Simulation summary

crystal  symmetry  case  functional  remark  result
melt-quenched amorphous Sb41Te31Se28  -  -  r2SCAN+rVV10  a learned potential made the glass  density 5.615 g/cm³; Young's modulus 22.373 GPa; mean coordination 2.657; mean bond length 2.788 Å; formation energy -0.092 eV/atom
Al6P5As  P-4m2, No. 115  -  SOGGA11  doubtful  static dielectric constant 11.2
wolframite InTaO4  P2/c  +1% uniaxial strain along [010], other dimensions held  HSE06+BSE  -  binding energy of the lowest direct exciton 0.524 eV; energy of the lowest bright exciton 4.984 eV; refractive index at 589 nm with excitons 2.236
Co2Fe3W(PO4)6  R3, No. 146  -  r2SCAN+U  -  shear modulus 55.6 GPa; Young's modulus 148 GPa; Poisson ratio 0.33; density 3.93 g/cm³; hydrostatic bulk modulus 142 GPa; universal anisotropy index 0.21
La5IrGa2  Pbam, No. 55  -  DFT (r2SCAN)  -  electrons per atom (filled shells, La 5d) 2.1; band centre from the Fermi level (filled shells, La 5d) -1.62 eV; electrons per atom (filled shells, La 4f) 0.1; band centre from the Fermi level (filled shells, La 4f) -1.46 eV; electrons per atom (filled shells, Ir 5d) 7.9; band centre from the Fermi level (filled shells, Ir 5d) -2.96 eV
diuranium trinitride  Ia-3, No. 206  -  DFT (r2SCAN)  -  field gradient Vzz (N) -0.73 ×10²¹ V/m²; field gradient's asymmetry (N) 0.54; quadrupole coupling size (N) 0.361 MHz; highest NQR line (N) 0.319 MHz
CrB-type yttrium monosilicide  Cmcm, No. 63  +3% biaxial strain parallel to (100), zero out-of-plane strain  DFT (PBEsol)  -  density of states within about 0.2 eV of the Fermi level 0.579 states/eV per atom; mean Fermi velocity 4.109 10⁵ m/s; energy relative to the unstrained cell 25.32 meV/atom; mean in-plane stress, positive in tension 5.924 GPa
C19H15N3OS  P21, No. 4  -  r2SCAN+rVV10  -  distance to the next valence band 0.00 eV